First-principles data

| Compound | Symmetry | Functional | Strontium electric field gradient (V_zz) [×10²¹ V/m²] | Asymmetry parameter of the electric field gradient at Sr | Unsigned quadrupole coupling constant (QCC) of Sr [MHz] | Highest zero-field quadrupole resonance frequency of the Sr nuclei [MHz] | Magnesium electric field gradient (V_zz) [×10²¹ V/m²] | Asymmetry parameter of the electric field gradient at Mg |
|---|---|---|---|---|---|---|---|---|
| Ge4MgPt3Sr2 | P-4m2 | r2SCAN | 2.54 | 0.47 | 18.7 | 3.06 | -0.20 | 0.00 |